[r²SCAN+rVV10] CH3KO4S (space group P21/c): root-mean-square displacement of carbon atoms along a at 298 K = 0.163 Å, rms displacement u_rms of C along [010] at T = 298 K = 0.196 Å, u_rms of C along c at 298 K = 0.181 Å, root-mean-square displacement of oxygen atoms along a at 298 K = 0.167 Å, rms displacement u_rms of O along [010] at T = 298 K = 0.145 Å, u_rms of O along c at 298 K = 0.160 Å
[r²SCAN+U] Cr1 F8 H2 Na2 (space group C2/m, #12): root-mean-square displacement of sodium atoms along a at 298 K = 0.124 Å, rms displacement u_rms of Na along [010] at T = 298 K = 0.132 Å, u_rms of Na along c at 298 K = 0.131 Å, root-mean-square displacement of chromium atoms along a at 298 K = 0.095 Å, rms displacement u_rms of Cr along [010] at T = 298 K = 0.098 Å, u_rms of Cr along c at 298 K = 0.091 Å
[r²SCAN+rVV10] Ag1 P1 Rb2 S4 (space group P1̄, #2): root-mean-square displacement of phosphorus atoms along a at 298 K = 0.114 Å, rms displacement u_rms of P along [010] at T = 298 K = 0.123 Å, u_rms of P along c at 298 K = 0.121 Å, root-mean-square displacement of sulfur atoms along a at 298 K = 0.138 Å, rms displacement u_rms of S along [010] at T = 298 K = 0.150 Å, u_rms of S along c at 298 K = 0.139 Å
[r²SCAN+rVV10] 1T-tin(IV) sulfide: u_rms of Sn along c at 298 K = 0.132 Å, 298 K rms displacement ⟨u_⊥c²⟩^(1/2) of tin atoms = 0.080 Å, u_rms of S along c at 298 K = 0.112 Å, 298 K rms displacement ⟨u_⊥c²⟩^(1/2) of sulfur atoms = 0.094 Å
[r²SCAN+U] Ba1 F2 Mn1 O4 P1 (space group P2₁/c, #14): root-mean-square displacement of fluorine atoms along a at 298 K = 0.117 Å, rms displacement u_rms of F along [010] at T = 298 K = 0.106 Å, u_rms of F along c at 298 K = 0.114 Å
[r²SCAN+U] magnesium manganese vanadium oxide Mg₆MnVO₈ (space group P4/mmm, #123): u_rms of Mg along c at 298 K = 0.065 Å, 298 K rms displacement ⟨u_⊥c²⟩^(1/2) of magnesium atoms = 0.067 Å, u_rms of Mn along c at 298 K = 0.067 Å, 298 K rms displacement ⟨u_⊥c²⟩^(1/2) of manganese atoms = 0.063 Å, u_rms of V along c at 298 K = 0.056 Å, 298 K rms displacement ⟨u_⊥c²⟩^(1/2) of vanadium atoms = 0.055 Å
[r²SCAN+rVV10] manganese phosphorus triselenide (space group C2/m, #12): root-mean-square displacement of selenium atoms along a at 298 K = 0.107 Å, rms displacement u_rms of Se along [010] at T = 298 K = 0.106 Å, u_rms of Se along c at 298 K = 0.129 Å
[r²SCAN] yttrium hafnium sulfide Y₂HfS₅ (space group Pnma, #62): root-mean-square displacement of yttrium atoms along a at 298 K = 0.084 Å, rms displacement u_rms of Y along [010] at T = 298 K = 0.077 Å, u_rms of Y along c at 298 K = 0.081 Å, root-mean-square displacement of hafnium atoms along a at 298 K = 0.074 Å, rms displacement u_rms of Hf along [010] at T = 298 K = 0.070 Å, u_rms of Hf along c at 298 K = 0.071 Å
[r²SCAN+rVV10] Ba3 F3 Se1 (space group R3̄, #148): u_rms of Ba along c at 298 K = 0.102 Å, 298 K rms displacement ⟨u_⊥c²⟩^(1/2) of barium atoms = 0.106 Å, u_rms of Se along c at 298 K = 0.102 Å, 298 K rms displacement ⟨u_⊥c²⟩^(1/2) of selenium atoms = 0.108 Å, u_rms of F along c at 298 K = 0.120 Å, 298 K rms displacement ⟨u_⊥c²⟩^(1/2) of fluorine atoms = 0.133 Å
[r²SCAN] Rb2LiGaF6 (space group R-3m): u_rms of Rb along c at 298 K = 0.119 Å, 298 K rms displacement ⟨u_⊥c²⟩^(1/2) of rubidium atoms = 0.110 Å, u_rms of Li along c at 298 K = 0.127 Å, 298 K rms displacement ⟨u_⊥c²⟩^(1/2) of lithium atoms = 0.147 Å, u_rms of Ga along c at 298 K = 0.082 Å, 298 K rms displacement ⟨u_⊥c²⟩^(1/2) of gallium atoms = 0.090 Å
[r²SCAN] Sr3CoON2 (space group P4/mmm): u_rms of Sr along c at 298 K = 0.079 Å, 298 K rms displacement ⟨u_⊥c²⟩^(1/2) of strontium atoms = 0.083 Å, u_rms of Co along c at 298 K = 0.073 Å, 298 K rms displacement ⟨u_⊥c²⟩^(1/2) of cobalt atoms = 0.090 Å, u_rms of O along c at 298 K = 0.085 Å, 298 K rms displacement ⟨u_⊥c²⟩^(1/2) of oxygen atoms = 0.104 Å
[r²SCAN+U] Ag1 Fe1 O8 Se2 (space group C2/m, #12): rms displacement u_rms of Se along [010] at T = 298 K = 0.080 Å, u_rms of Se along c at 298 K = 0.094 Å, root-mean-square displacement of oxygen atoms along a at 298 K = 0.136 Å, rms displacement u_rms of O along [010] at T = 298 K = 0.133 Å, u_rms of O along c at 298 K = 0.125 Å
[r²SCAN] rubidium silver oxide RbAgO (space group I4/mmm, #139): u_rms of Rb along c at 298 K = 0.134 Å, 298 K rms displacement ⟨u_⊥c²⟩^(1/2) of rubidium atoms = 0.142 Å, u_rms of Ag along c at 298 K = 0.142 Å, 298 K rms displacement ⟨u_⊥c²⟩^(1/2) of silver atoms = 0.125 Å, u_rms of O along c at 298 K = 0.153 Å, 298 K rms displacement ⟨u_⊥c²⟩^(1/2) of oxygen atoms = 0.126 Å
[r²SCAN+U] Mn2 O6 Sb1 V1 (space group P2₁/c, #14): root-mean-square displacement of antimony atoms along a at 298 K = 0.054 Å, rms displacement u_rms of Sb along [010] at T = 298 K = 0.053 Å, u_rms of Sb along c at 298 K = 0.055 Å, root-mean-square displacement of oxygen atoms along a at 298 K = 0.079 Å, rms displacement u_rms of O along [010] at T = 298 K = 0.080 Å, u_rms of O along c at 298 K = 0.082 Å
[r²SCAN] PdInF6 (space group P-1): root-mean-square displacement of fluorine atoms along a at 298 K = 0.122 Å, rms displacement u_rms of F along [010] at T = 298 K = 0.126 Å, u_rms of F along c at 298 K = 0.133 Å
[r²SCAN] bismuth scandium iridium oxide BiSc₂IrO₈ (space group Cmmm, #65): root-mean-square displacement of bismuth atoms along a at 298 K = 0.059 Å, rms displacement u_rms of Bi along [010] at T = 298 K = 0.072 Å, u_rms of Bi along c at 298 K = 0.050 Å, root-mean-square displacement of scandium atoms along a at 298 K = 0.074 Å, rms displacement u_rms of Sc along [010] at T = 298 K = 0.068 Å, u_rms of Sc along c at 298 K = 0.060 Å
[r²SCAN] SnGeO4 (space group I41md): u_rms of Sn along c at 298 K = 0.046 Å, 298 K rms displacement ⟨u_⊥c²⟩^(1/2) of tin atoms = 0.057 Å, u_rms of Ge along c at 298 K = 0.047 Å, 298 K rms displacement ⟨u_⊥c²⟩^(1/2) of germanium atoms = 0.062 Å, u_rms of O along c at 298 K = 0.059 Å, 298 K rms displacement ⟨u_⊥c²⟩^(1/2) of oxygen atoms = 0.074 Å
[r²SCAN] NaH₂PO₄·2H₂O (space group P2₁2₁2₁, #19): root-mean-square displacement of phosphorus atoms along a at 298 K = 0.123 Å, rms displacement u_rms of P along [010] at T = 298 K = 0.111 Å, u_rms of P along c at 298 K = 0.099 Å, root-mean-square displacement of oxygen atoms along a at 298 K = 0.156 Å, rms displacement u_rms of O along [010] at T = 298 K = 0.145 Å, u_rms of O along c at 298 K = 0.135 Å
[r²SCAN] B1 S3 Tl1 (space group P2₁/c, #14): root-mean-square displacement of thallium atoms along a at 298 K = 0.214 Å, rms displacement u_rms of Tl along [010] at T = 298 K = 0.224 Å, u_rms of Tl along c at 298 K = 0.203 Å, root-mean-square displacement of boron atoms along a at 298 K = 0.129 Å, rms displacement u_rms of B along [010] at T = 298 K = 0.132 Å, u_rms of B along c at 298 K = 0.103 Å
[r²SCAN] barium neodymium oxide BaNd₂O₄ (space group Pnma, #62): root-mean-square displacement of oxygen atoms along a at 298 K = 0.099 Å, rms displacement u_rms of O along [010] at T = 298 K = 0.083 Å, u_rms of O along c at 298 K = 0.093 Å
[r²SCAN] orthorhombic neodymium sesquisulfide: root-mean-square displacement of neodymium atoms along a at 298 K = 0.085 Å, rms displacement u_rms of Nd along [010] at T = 298 K = 0.074 Å, u_rms of Nd along c at 298 K = 0.084 Å, root-mean-square displacement of sulfur atoms along a at 298 K = 0.087 Å, rms displacement u_rms of S along [010] at T = 298 K = 0.085 Å, u_rms of S along c at 298 K = 0.086 Å
[r²SCAN+rVV10] calcium magnesium selenide Ca₅MgSe₆ (space group C2/m, #12): root-mean-square displacement of selenium atoms along a at 298 K = 0.091 Å, rms displacement u_rms of Se along [010] at T = 298 K = 0.090 Å, u_rms of Se along c at 298 K = 0.091 Å
[r²SCAN] lanthanum tantalum oxynitride (space group Pmc2₁, #26): root-mean-square displacement of lanthanum atoms along a at 298 K = 0.066 Å, rms displacement u_rms of La along [010] at T = 298 K = 0.083 Å, u_rms of La along c at 298 K = 0.081 Å, root-mean-square displacement of tantalum atoms along a at 298 K = 0.062 Å, rms displacement u_rms of Ta along [010] at T = 298 K = 0.053 Å, u_rms of Ta along c at 298 K = 0.054 Å
[r²SCAN] potassium chromium sulfide KCr₅S₈ (space group C2/m, #12): root-mean-square displacement of potassium atoms along a at 298 K = 0.314 Å, rms displacement u_rms of K along [010] at T = 298 K = 0.139 Å, u_rms of K along c at 298 K = 0.210 Å, root-mean-square displacement of chromium atoms along a at 298 K = 0.080 Å, rms displacement u_rms of Cr along [010] at T = 298 K = 0.072 Å, u_rms of Cr along c at 298 K = 0.079 Å